With r²SCAN, we obtain for tetragonal ordered AuMg₀.₅Zn₀.₅ in P4/mmm a cell volume V of 65.94 Å³ and a number of atoms in the cell of 4.